DFT results

r2SCAN with HSE06 band edges gives Ca vacancy in SrCa(CO3)2 (Pmc21) (remark: further charges may be stable) a transition level above valence band (-1/-2) of 2.42 eV and a transition level below conduction band (-1/-2) of 4.36 eV.
DD-RSH-CAM gives F vacancy in Na5Hf2F13 (C2/m) (site 8j at 0.13 0.27 0.93) (remark: further charges may be stable) a transition level above valence band (+1/0) of 10.78 eV, a transition level below conduction band (+1/0) of 2.76 eV and a transition level above valence band (0/-1) of 11.84 eV.
HSE06 gives the H$_{\mathrm{i}}$ defect in Ag$_2$GeS$_3$ (Cmc2$_1$) a transition level above valence band (+1/-1) of 1.30 eV and a transition level below conduction band (+1/-1) of 0.33 eV.
r2SCAN with HSE06 band edges predicts that the Li$_{\mathrm{Ca}}$ defect in Sr$_6$CaHf(BO$_3$)$_6$ (R$\bar{3}$) (remark: further charges may be stable) has a transition level above valence band (+1/-1) of 0.89 eV and a transition level below conduction band (+1/-1) of 5.58 eV.